DFT results

| Formula | Symmetry | System | Theory | Result |
|---|---|---|---|---|
| A15 Ti<sub>3</sub>Ir | - | under uniaxial strain of +1% in the [001] direction | DFT (LDA) | density of states N(E) averaged over approximately E<sub>F</sub> ± 0.2 eV 1.350 states/eV per atom; strain energy E<sub>s</sub> 0.230 meV atom⁻¹; uniaxial normal stress (compression negative) 0.647 GPa |
| wurtzite-derived cadmium germanium nitride | - | n-type conduction | r²SCAN+SOC | max. power factor/τ (T = 300 K) 1.6 ×10¹⁰ W/(m K² s); max. power factor/τ (T = 600 K) 4.3 ×10¹⁰ W/(m K² s); max. power factor/τ (T = 900 K) 7.8 ×10¹⁰ W/(m K² s) |
| Cs3TlGe2O7 | C2/c | - | DFT-r2SCAN | EFG V<sub>zz</sub> (Tl) 7.55 ×10²¹ V/m²; asymmetry parameter of the electric field gradient at Tl 0.35; EFG V<sub>zz</sub> (Ge) -9.74 ×10²¹ V/m²; asymmetry parameter of the electric field gradient at Ge 0.54; absolute value of the nuclear quadrupole coupling constant of germanium 46.1 MHz; highest pure quadrupole resonance frequency of germanium 7.51 MHz |
| triclinic Ca<sub>4</sub>TiN<sub>4</sub> | P-1, #2 | n-type conduction | r²SCAN+SOC | max. power factor/τ (T = 300 K) 3.1 ×10¹⁰ W/(m K² s); max. power factor/τ (T = 600 K) 8.4 ×10¹⁰ W/(m K² s); max. power factor/τ (T = 900 K) 15 ×10¹⁰ W/(m K² s) |
| triclinic Ag<sub>2</sub>PbNpCl<sub>8</sub> | P-1, #2 | - | r²SCAN+U | convex hull distance ΔE<sub>hull</sub> 37 meV atom⁻¹; calculated density 4.47 g/cm^3 |
| trigonal SrCdZnSb<sub>2</sub> | P3m1, #156 | - | Meep, on r²SCAN with the gap of HSE06 | 365 nm extinction ratio as a wire-grid polarizer 49.9 dB; WGP transmittance at 365 nm 59 % |
| monoclinic Na<sub>2</sub>Ca<sub>3</sub>B<sub>5</sub>O<sub>8</sub>(SO<sub>4</sub>)<sub>2</sub>(OH)<sub>2</sub>Cl | C2/c, #15 | Se<sub>Cl</sub> center, under the most favorable growth conditions for the defect | r²SCAN with HSE06 band edges | formation energy (charge +3, Fermi level at VBM) -2.95 eV; formation energy (charge +2, Fermi level at VBM) -1.81 eV; formation energy (charge 0, Fermi level at VBM) 1.77 eV; formation energy (charge -1, Fermi level at VBM) 5.00 eV |
| triclinic C<sub>16</sub>H<sub>8</sub>O<sub>3</sub> | P-1, #2 | - | r²SCAN+rVV10 shifted to the HSE06 gap | n<sub>∞</sub> 2.00; high-frequency dielectric constant ε<sub>∞</sub> 4.01; index of refraction at 589 nm 2.22; birefringence in the long-wavelength limit 0.953; birefringence value (Δn) at λ = 589 nm 1.359; direct absorption onset at α = 1 μm⁻¹ 2.76 eV |